compound & symmetry & case & theory & adsorption energy of whole N2 in RPBE [eV] \\
\hline
Li$_3$Sr$_2$Bi & R-3m & (11-20) surface plane & RPBE & -1.29 \\